NaScSe2 (space group R-3m)
functional: PET-OMAD-S (machine-learned potential)
isotropic average of the lattice thermal conductivity tensor at room temperature: 4.017 W/(m·K)
κ$_{ph}$(300 K) perpendicular to the c axis: 4.873 W/(m·K)
lattice thermal conductivity in the c direction at room temperature: 2.306 W/(m·K)
average lattice thermal conductivity of the isotopically pure crystal at room temperature: 4.091 W/(m·K)

zinc blende GeC (space group F$\bar{4}$3m)
functional: r2SCAN
isotropic average of the lattice thermal conductivity tensor at room temperature: 267.1 W/(m·K)
average lattice thermal conductivity of the isotopically pure crystal at room temperature: 1101 W/(m·K)